Simulation summary

Im-3m Mo(110) on P3221 SiO2(10-10) by r2SCAN+rVV10 with HSE06 band edges (remark: this method failed a lab check: a barrier's change between two metals on one substrate) → φ$_{Bn}$ 3.46 eV, φ$_{Bp}$ 4.41 eV; vs experimental value: Mo on SiO2 (amorphous): Schottky barrier for electrons = 3.4 eV (film, 300 K, photoelectric threshold, metal into oxide, internal photoemission)
TaAs (001)/tetragonal ZrO$_{2}$ (001) interface by r2SCAN+rVV10 with HSE06 band edges (remark: this method failed a lab check: a barrier's change between two metals on one substrate) → φ$_{Bn}$ 0.807 eV, φ$_{Bp}$ 4.89 eV
Rh(111) on YF3(111) (β-YF3 structure) by r2SCAN+rVV10 with HSE06 band edges → φ$_{Bn}$ 4.46 eV
Mo$_{2}$N (001)/BaSe$_{3}$ (100) interface by r2SCAN+rVV10 with HSE06 band edges (remark: this method failed a lab check: a barrier's change between two metals on one substrate) → φ$_{Bn}$ 1.12 eV, φ$_{Bp}$ 0.74 eV
tetragonal YSi$_{2}$ (001)/NaErS$_{2}$ (10$\bar{1}$4) interface by r2SCAN+rVV10 with HSE06 band edges (remark: this method failed a lab check: a barrier's change between two metals on one substrate; 4f levels left out) → φ$_{Bn}$ 0.85 eV, φ$_{Bp}$ 2.29 eV
amorphous Al0.5Ho0.5O0.91N0.39 on GaN by r2SCAN with hybrid band edges (remark: a learned potential made the glass; this method failed a lab check: barrier for electrons; 4f levels left out) → conduction-band offset ΔE$_{c}$ (barrier for electrons) 1.227 eV
interface between Si$_{0.9}$Zn$_{0.1}$O$_{1.9}$ and 1L MoS$_{2}$ by r2SCAN with hybrid band edges (remark: a learned potential made the glass; this method failed its lab check) → conduction-band offset ΔE$_{c}$ (barrier for electrons) 2.503 eV, valence-band offset ΔE$_{v}$ (barrier for holes) 4.311 eV
Ir (111)/SiO$_{2}$ (101) [P4$_{1}$2$_{1}$2] interface by r2SCAN+rVV10 with HSE06 band edges (remark: this method failed a lab check: a barrier's change between two metals on one substrate) → φ$_{Bn}$ 3.78 eV, φ$_{Bp}$ 3.78 eV
ZrSi$_{2}$ contact on BP (001) by r2SCAN with HSE06 band edges (remark: this method failed a lab check: a barrier's change between two contacts on one III–V crystal; this method failed a lab check: a barrier's change between two nitrides or other such compounds on Si or Ge) → φ$_{Bn}$ 1.37 eV, φ$_{Bp}$ 0.58 eV
NbAs$_{2}$ (001)/SrCN$_{2}$ (01$\bar{1}$2) interface by r2SCAN+rVV10 with HSE06 band edges (remark: this method failed a lab check: a barrier's change between two metals on one substrate) → φ$_{Bn}$ 1.07 eV, φ$_{Bp}$ 3.33 eV
Nb contact on InP (001) by r2SCAN with HSE06 band edges (remark: this method failed a lab check: a barrier's change between two contacts on one III–V crystal; this method failed a lab check: a barrier's change between two nitrides or other such compounds on Si or Ge) → φ$_{Bn}$ 0.343 eV, φ$_{Bp}$ 0.993 eV
Pd (111)/Y$_{2}$Ti$_{2}$O$_{7}$ (110) interface by r2SCAN+rVV10 with HSE06 band edges (remark: this method failed a lab check: a barrier's change between two metals on one substrate) → φ$_{Bn}$ 1.54 eV, φ$_{Bp}$ 2.96 eV